{"compound": "Sb3AsS6", "space_group": "Pmc21", "method": "r2SCAN+rVV10", "net magnetic moment per f.u. [Bohr magnetons]": 0.00}
{"compound": "SrIrAl3", "space_group": "I4mm, No. 107", "method": "DFT-r2SCAN", "total magnetic moment [μB per formula unit]": 0.00}
{"compound": "ErPS4", "space_group": "I4_1/amd, No. 141", "method": "DFT-PBEsol", "remark": "another spin order may be lower", "total spin moment per formula unit [μB]": 2.98}
{"compound": "Ba3Sr2InAl5", "space_group": "P-6m2, No. 187", "method": "DFT-r2SCAN", "magnetic moment [μB per formula unit]": 0.59}